VASP (PBE, half hole) run on +0.5% strained H2N-Si-NH-Si-Br dimer structure finished: N 1s binding energy shift = -0.67 eV, Si 2p chemical shift for the right-hand atom = 1.04 eV
Quantum ESPRESSO (PBE, equivalent core) run on −1% strained H–Si–NH–Si(O)–H dimer structure finished: N 1s binding energy shift = -0.33 eV